1. Al$_{3}$Ga$_{5}$C$_{6}$ (Pm): r2SCAN0 (remark: doubtful: it includes the strain energy of another functional's geometry) ΔE$_{mix}$ vs. R$\bar{3}$m Al$_{4}$C$_{3}$ and R$\bar{3}$m Ga$_{4}$C$_{3}$ 8.797 meV atom⁻¹